Computed values

Task: estimate the r2SCAN+rVV10 result for rhombohedral Ho3CeRb3Se8 (R-3m).
Answer: valence-band hole effective mass within the ab plane 0.73 m₀ and hole effective mass along the c axis 11 m₀